Compound	Symmetry	Functional	Reflectivity for light of wavelength 450 nm [%]	Reflectivity for light of wavelength 550 nm [%]	Reflectivity for light of wavelength 633 nm [%]	Reflectivity for light of wavelength 650 nm [%]
Y3Pt7Si4	C2/m	r2SCAN	48	45	45	46
BaPtSb$_2$	Cmcm, No. 63	r2SCAN+rVV10	43	45	47	47
Sr$_2$MgAu$_4$Ge$_3$	P$\bar{4}$m2, No. 115	r2SCAN	48	55	50	50
Mg$_3$PdAu$_2$Ga$_3$	P$\bar{6}$2m, No. 189	r2SCAN	62	54	72	74
SrNi$_2$Si$_2$	Fddd, No. 70	r2SCAN	41	36	52	56
Sr$_2$RhPd$_3$Sb$_4$	P$\bar{4}$m2, No. 115	r2SCAN	31	47	56	57
LaYRh4Ge4	P4/mmm	r2SCAN	46	45	51	51
LaPt$_3$Au$_9$	C2/m, No. 12	r2SCAN	54	55	57	57
TaMnIrPt	Pmmm, No. 47	r2SCAN	60	56	53	53
CuAg$_5$Ga$_4$	C2/m, No. 12	r2SCAN	77	78	78	78
ScTe2	Cmcm	r2SCAN+rVV10	36	42	42	42
W7Mo5	C2/m	r2SCAN	54	57	57	57